First-principles data

compound; space group; case; theory; average surface energy of the two slab faces [J/m^2]; mean direction-averaged surface stress (tensile positive) [N/m]
(0001) Mg2Rh3Te surface; P-3m1; Rh termination above Te and, on the other side, Mg termination above Rh; r2SCAN; 1.11; 1.5